Formula	Symmetry	Functional	Result
Na2CaNiF6	P21/c	r2SCAN+U	hole mass (along b) 26 m_e; hole mass (at 6° from c) 34 m_e
HI3O8	P21/c	r2SCAN+rVV10	hole mass (along b) 1.9 m_e; hole mass (at 16° from a) 2.3 m_e; hole mass (at 16° from the normal to the ab plane) 6.0 m_e